Formula	Symmetry	Case	Theory	900 K Seebeck coefficient when doped to 1e+18 carriers per cubic centimeter [μV K⁻¹]	900 K Seebeck coefficient when doped to 1e+19 carriers per cubic centimeter [μV K⁻¹]	900 K Seebeck coefficient when doped to 1e+20 carriers per cubic centimeter [μV K⁻¹]
ZnScGaO4	R3m, #160	electrons as charge carriers	HSE06 + spin-orbit coupling	-510	-315	-138